Computed values

olivine-type Mn2SiS4 in Pnma by hybrid HSE06, Reuss's bound at 300 K => Reuss bulk modulus at 300 K by HSE06 56.0 GPa